First-principles data

Crystal  Symmetry  Functional  Remark  Energy of mixing from CaS and BaS in the Fm-3m structure [meV/atom]
Ba3CaS4  Pm-3m  PET-OMAD-S (machine-learned potential)  doubtful: the cell and its end members may not have kept one structure  81.05